DFT results

GGA-PBEsol predicts that the cesium lithium cadmium fluoride CsLiCdF6 (#149) has a bulk modulus B0 of 23 GPa.
r²SCAN predicts that Zr6C2NS3 (#12) has an interband ε2 at 0.5 eV of 33, an interband ε2 at 0.75 eV of 29, an interband ε2 at 1 eV of 19, an interband ε2 at 1.25 eV of 14, an interband ε2 at 1.5 eV of 12 and an interband ε2 at 2 eV of 8.5.
r²SCAN predicts that LaMgAgSn2 intermetallic (#119) has a Vzz(La) of 4.79 ×10²¹ V/m², an asymmetry parameter of the electric field gradient at La of 0.00, an absolute value of the nuclear quadrupole coupling constant of lanthanum of 23.9 MHz, a frequency of the uppermost La NQR line of 5.11 MHz, a Vzz(Mg) of -0.67 ×10²¹ V/m² and an asymmetry parameter of the electric field gradient at Mg of 0.00.
r²SCAN predicts that the potassium sodium iridium oxide KNa2IrO4 (#82) has an unsigned on-site spin magnetic moment (Ir, w/ SOC) of 0.62 μB, an unsigned on-site spin magnetic moment (O, w/ SOC) of 0.20 μB and a total spin moment M_spin with spin–orbit coupling (SOC) of 1.88 μB per formula unit.
r²SCAN predicts that the gold indium sulfide AuIn5S8 (#216) has a heat of formation of -0.68 eV per atom.
r²SCAN with HSE06 band edges gives interstitial O (O_i) in strontium aluminum oxide SrAl4O7 (#15) (remark: further charges may be stable) a trap level Et − Ev (-/0) of 2.26 eV, a trap depth Ec − Et (-/0) of 3.29 eV, a trap level Et − Ev (2-/-) of 2.75 eV and a trap depth Ec − Et (2-/-) of 2.79 eV.
a dielectric-dependent hybrid + SOC gives KTa0.5Sb0.5O3/K0.5Ag0.5SbO3 on KTaO3(001) (remark: this method failed a lab check: barrier for electrons) a conduction band discontinuity ΔEc (positive if higher in K0.5Ag0.5SbO3) of -3.005 eV.
MS-PBEl gives In2Ga3P4Sb (R3m) (remark: doubtful: the cell isn't fully relaxed) a mean atomic volume of 24.6 Å3/atom.
r²SCAN predicts that LuGaO3 (P63cm) (at 600 K) has a cubic anharmonic force as a percentage of the harmonic force at classical thermal displacements of 21, a percentage contribution of four-phonon processes to the scattering of heat-carrying phonons of 6 and a tunnelling contribution as a percentage of thermal conductivity of 11.
r²SCAN + SOC predicts that holes in lanthanum palladium arsenide LaPdAs (#194) (remark: The undoped crystal's own electrons and holes change the coefficient by 10 μV/K or more up to 10²⁰ per cm³ at 300 K, up to 10²⁰ at 600 K and up to 10²⁰ at 900 K, and the second set's often at heavier doping and lower temperature too. Those values, of which some even have their sign reversed, hang on the overlap, and on giving electrons and holes the same relaxation time. r2SCAN can close a real gap. HSE06 gives these bands no gap) has a thermopower at 900 K for a doping level of 1e+18 cm⁻³ of 7 μV K⁻¹, a thermopower at 900 K for a doping level of 1e+20 cm⁻³ of 16 μV K⁻¹ and a thermopower at 900 K for a doping level of 1e+21 cm⁻³ of 43 μV K⁻¹.
r²SCAN gives Cu2CdSnSe3S (Cm) a computed band gap Eg of 0.07 eV.
HSE gives NaPbTlBr6 (P312) (remark: doubtful) a mh* (harmonic average over directions) of 2.425 mₑ.
r²SCAN+rVV10 with HSE06 band edges gives I-42d AgGaTe2(110) on I-42d CdSnAs2(110) (remark: not checked against measurements) a valence band discontinuity ΔEv (positive if higher in AgGaTe2) of -0.03 eV and a conduction band discontinuity ΔEc (positive if higher in AgGaTe2) of 0.84 eV.
r²SCAN+D3(BJ) predicts that the sodium hafnium tungsten oxide Na2HfWO6 (#148) has a heat of formation of -2.77 eV per atom.
PBEsol+DMFT gives Mn6In3GaAl2 intermetallic (#8) a largest paramagnetic-state d-shell local moment at long times of 3.255 μB and a largest instantaneous d-shell moment m_inst of 3.457 μB.
r²SCAN predicts that the (110) surface of cobalt tin sulfide Co4SnS8 (#216) (a half-occupied layer of S termination above Co, a half-occupied layer of S and Co2SnS4, from the bulk band edges) has a surface ionisation energy of 5.99 eV.
HSE predicts that Ba2CuTeS5 (#36) has a largest absolute integrated magnetization in any Cu atomic sphere of 0.40 μB and a largest absolute integrated magnetization in any S atomic sphere of 0.12 μB.
HSE gives Mo on As's site in Ba3(AsO4)2 (R-3m) a trap level Et − Ev (0/+) of 4.45 eV, a trap depth Ec − Et (0/+) of 1.83 eV, a trap level Et − Ev (-/0) of 5.41 eV and a trap depth Ec − Et (-/0) of 0.88 eV.
r²SCAN+rVV10 predicts that the barium magnesium gold antimonide Ba2MgAu4Sb3 (#115) has a shortest Au–Sb distance of 2.73 Å, a shortest Mg–Au distance of 2.78 Å and a shortest Ba–Sb distance of 3.56 Å.
HSE06+D3 predicts that Sc2TeS2 (#71) has a mean atomic volume of 23.8 Å3/atom.
r²SCAN+rVV10 predicts that Ti3CrCo2 intermetallic (#65) (spin-restricted) has a computed band gap Eg of 0.00 eV.
r²SCAN gives VCo4Pt intermetallic (#191) an average V Bader charge of 1.15 e, an average Co Bader charge of -0.01 e and an average Pt Bader charge of -1.12 e.
HISS predicts that Ru3Ir (Pmm2) (on the lattice of Ru3Ni) has a computed band gap Eg of 0.00 eV.
r²SCAN gives La2BC (#12) (remark: the magnetic order is undecided) a net magnetization of 0.07 Bohr magnetons per atom.
r²SCAN with the coupling to phonons gives ScHf2Sn intermetallic (#63) an electronic heat capacity coefficient γel (r2SCAN functional) of 8.09 mJ/(mol K²).
HSE gives C15H13Cl2N3O5 (#9) a computed band gap Eg of 3.62 eV.
r²SCAN gives the magnesium zinc titanium nitride Mg4ZnTi15N20 (#83) a net magnetization of 0.00 Bohr magnetons per atom.
r²SCAN predicts that the 99Ru Mössbauer spectrum of RuSeS (#31) has a Ru isomer shift δ (vs. Ru metal) of -0.48 mm/s, an eQV_zz(Ru) of 0.36 mm/s, a Vzz(Ru) of 4.71 ×10²¹ V/m² and an asymmetry parameter of the electric field gradient at Ru of 0.90.
r²SCAN+rVV10 predicts that a ZrNi3(10-10)/tellurium trioxide (10-11) junction (remark: this method failed a lab check: work of separation) has a work per unit area to separate the interface into two free surfaces of 5.75 J m-2.
DFT-LDA predicts that a Sn dopant on a W site (Sn_W) in WRh3 intermetallic (#194) (16.7% Sn doping) has a density of states N(E) averaged over approximately EF ± 0.4 eV of 0.715 states/eV per atom.
an optimally tuned hybrid (PBE-based, with a spin-orbit correction) predicts that Ca(SH)Br (#186) has a computed direct–fundamental bandgap difference (optimally tuned hybrid functional) of 0.00 eV.
r²SCAN+rVV10 predicts that Pt(NO3)2 (#14) has a modulus of rigidity (G) of 15.6 GPa, an E of 40.7 GPa, a Poisson's ratio σ of 0.31, a mass per unit volume of 4.95 g/cc, an inverse volume compressibility of 27.2 GPa and a universal anisotropy factor AU of 3.5.